Simulation summary

According to DD-RSH-CAM, Cr on Sc's site in K4Er3ScO8 (space group R-3m) (remark: 4f levels left out) has a trap level E_t − E_v (-1/-2) of 7.15 eV and a trap depth E_c − E_t (-1/-2) of 0.16 eV.
According to r²SCAN, Ti4C5 (space group #87) (on the lattice of Ti4O5) has an average DOS within approximately ±0.2 eV of the Fermi level of 0.360 states/eV per atom.
At the r²SCAN level, WN2 (space group #187) (+2.4% biaxial strain in the (10-10) plane) shows a lowest zone-center optical phonon frequency (negative if imaginary) of 525.9 cm^-1, an average ε_∞ of 13.90 and an orientationally averaged refractive index in the long-wavelength limit of 3.728.
According to r²SCAN, Cr4GaAl (space group P4/mmm) has an imaginary part of the interband dielectric function at 0.5 eV of 18, an imaginary part of the interband dielectric function at 0.75 eV of 19, an imaginary part of the interband dielectric function at 1 eV of 21, an imaginary part of the interband dielectric function at 1.25 eV of 27, an imaginary part of the interband dielectric function at 1.5 eV of 27 and an imaginary part of the interband dielectric function at 2 eV of 21.
At the r²SCAN level, the (211) surface of Cu2MnSiS4 (space group #82) (remark: may be polar) shows a surface energy γ of 0.64 J m⁻².
According to r²SCAN, Y2Rh12Si7 (space group P-3) has a 15 component of the elastic stiffness tensor in Voigt notation of 1.0 GPa.
According to r2SCAN+rVV10, Au2UTe6 (space group #12) has a calculated density of 8.52 g/cc, an energy relative to the most stable decomposition products of 76 meV/atom, a cohesive energy per atom of 3.51 eV/atom and a total DOS at the Fermi energy of 0.25 per eV per atom.
According to r2SCAN+rVV10, naquite (FeSi) has a m_spin(Fe) of 1.48 Bohr magnetons.
At the r2SCAN+U level, NaTiF4 (space group #60) shows a vibrational Helmholtz energy A_vib at 50 K of 51 meV/atom, a vibrational Helmholtz energy A_vib at 100 K of 48 meV/atom, a vibrational Helmholtz energy A_vib at 200 K of 36 meV/atom, a vibrational Helmholtz energy A_vib at 298 K of 15 meV/atom, a vibrational Helmholtz energy A_vib at 600 K of -89 meV/atom and a vibrational Helmholtz energy A_vib at 1000 K of -285 meV/atom.
At the r2SCAN+rVV10 with HSE06 band edges level, F on S's site in Cd4TeSe2S (space group I-42m) (in the growth that favours it most) (remark: further charges may be stable) shows a formation energy (charge +1, Fermi level at VBM) of -0.15 eV and a formation energy (charge -1, Fermi level at VBM) of 2.65 eV.
According to r2SCAN+rVV10, ZnSeO3 (space group #12) has a hull distance of 52 meV/atom, a cohesive energy per atom of 3.77 eV/atom and a calculated density of 4.71 g/cc. When ZnSeO3 (orthorhombic) is measured, the density is 4.75 g/cm³ (calculated from X-ray cell).
According to r²SCAN, Ni3CuGe2 (space group #74) has an average QTAIM atomic volume of Ni of 11.2 Å^3, an average QTAIM atomic volume of Cu of 11.6 Å^3 and an average QTAIM atomic volume of Ge of 12.9 Å^3.
At the r2SCAN+rVV10 shifted to the HSE06 gap level, C9H7N3OS (space group #2) shows an index of refraction at 589 nm along a principal axis tilted 42° from b of 1.54, a n (λ = 589 nm, E at 10° to a) of 2.09 and an index of refraction at 589 nm for light polarized 24° from the c-axis of 2.59.
At the r²SCAN level, the (310) surface of cubic SrGeO3 shows a surface energy γ of 1.23 J m⁻².
At the r2SCAN+rVV10 with HSE06 band edges level, a F atom occupying a Te lattice site (F_Te) in Rb2YScTe4 (space group #10) (site 2m at 0.24 0 0.7, in the growth that favours it most) shows a formation energy (charge +1, Fermi level at VBM) of -0.33 eV and a formation energy (charge 0, Fermi level at VBM) of 1.37 eV.
According to HSE, the B 1s photoelectron line of Ta2B (space group #140) has a binding energy relative to the Fermi level of 187.39 eV.
At the r2SCAN+U shifted to the HSE06 gap level, CoMnWO6 (space group #163) shows a direct optical absorption onset E_onset at 1 μm⁻¹ of 2.93 eV, a calculated onset energy in excess of the band gap E_g of 0.15 eV, a direct optical absorption onset E_onset at 10 μm⁻¹ of 3.13 eV, a linear absorption coefficient (direct transitions, 589 nm) of 0.00 per μm and a η_max of an ideal 0.5 μm thick solar cell (direct transitions only) of 5.0 %.
At the r²SCAN level, 121Sb Mössbauer spectroscopy of V4SbSe8 (space group #119) shows a Sb Mössbauer isomer shift with respect to InSb of -3.90 mm/s.
According to r2SCAN+rVV10, CsCaCuBr4 (space group #11) has an n-type DOS effective mass of 0.35 m_e, a N_C (300 K) of 5.3e+18 per cm³, an energy of the next conduction band above the lowest one of 0.83 eV, an effective hole mass of 3.1 m_e, a density-of-states mass m_d* for holes of 4.8 m_e and an effective density of states at the valence band edge at 300 K of 2.7e+20 per cm³.
At the LDA level, a Cd atom occupying an Ag lattice site (Cd_Ag) (site 1 of 2) in Ag3Sn (space group #139) (1 in 24) shows an average DOS within approximately ±0.4 eV of the Fermi level of 0.319 states/eV per atom.
According to a dielectric-dependent hybrid+SOC, the β-(AlxGa1−x)2O3 (x = 0.25)–β-Al0.5In0.25Ga1.25O3 heterointerface on β-Ga2O3(010) (remark: this method failed a lab check: barrier for holes) has a band offset VBM(β-Al0.5Ga1.5O3) − VBM(β-Al0.5In0.25Ga1.25O3) of -0.0342 eV.
According to r²SCAN, Al3O3(PO4) (space group #160) has a wavenumber of the highest-lying longitudinal polar phonon of 1275 cm^-1.
According to r²SCAN, LaAl4 (space group #139) has a TCR at 300 K of 0.37 % per K, a specific electrical resistance at 77 K of 3.8 micro-ohm cm, a 300 K resistivity of a 8 nm line along the most conductive of the three axes of 33 micro-ohm cm, a current-weighted average electron MFP ⟨ℓ⟩ at 300 K of 6.4 nm, a Drude momentum relaxation time at 300 K of 8.0 fs and an electronic contribution to the thermal conductivity at 300 K (Wiedemann–Franz law) of 31 W/(m·K).
According to r²SCAN, dilute-limit Ru incorporation in Mo2N (space group #141) (remark: it replaces Mo; with a chemical potential of 0.0 eV for the replaced atom) has a solution energy referenced to the solute's elemental chemical potential of 0.86 eV.
According to PET-OMAD-S (machine-learned potential), MgAgIn (space group #216) has a bulk modulus K of 55 GPa.
At the r²SCAN level, the (101) surface of K2SnSe3 (space group P-1) shows a surface energy γ of 0.14 J m⁻².
According to r²SCAN, Y5Au4Ga (space group P4/mmm) has a number of electrons in occupied 4p states per Ga atom of 2.4 and a centroid of the occupied Ga 4p PDOS (E_F = 0) of -2.03 eV.
At the GGA-PBEsol level, CoIr2In3 (space group P-3m1) (on the lattice of CoNi2In3) shows an average DOS within approximately ±0.2 eV of the Fermi level of 0.467 states/eV per atom, a spin polarization near E_F of 41.92 %, a maximum local spin moment of 0.566 Bohr magnetons, a MCA energy (positive for easy-axis anisotropy) of 0.021 meV/atom, a K_MCA (> 0 for an easy axis) of 0.228 MJ/m³ and a M_orb for the most magnetic atomic species of 0.035 Bohr magnetons.
At the r2SCAN+rVV10 level, Fm-3m NaCl(110) on P3121 Se(10-10) shows a work of separation W_sep of 0.205 J m⁻², a shortest nearest-neighbor distance across the interface of 3.13 Å and an interface dipole of 0.0883 eV.
According to PET-OMat-S (machine-learned potential), Ti3Zn5 (space group #47) has a modulus of rigidity (Hill average) of 42.67 GPa, a VRH Young's modulus of 112.4 GPa, a ν_VRH of 0.317, an isotropic aggregate V_P of 4.998 km s⁻¹, a polycrystalline shear wave velocity of 2.588 km s⁻¹ and a Debye temperature derived from elastic moduli of 347.2 K.
According to r²SCAN, V5Cr4Ru (space group #123) has a bulk modulus K of 153 GPa.
At the r²SCAN level, Pr2Co3Ge5 (space group Ibam) shows an average QTAIM atomic volume of Pr of 19.2 Å^3, an average QTAIM atomic volume of Co of 14.2 Å^3 and an average QTAIM atomic volume of Ge of 18.1 Å^3.